## Cr11Se18 (#10)
r²SCAN results
cell volume: 655.1 Å³
number of formula units Z: 1
volume per atom: 22.59 Å³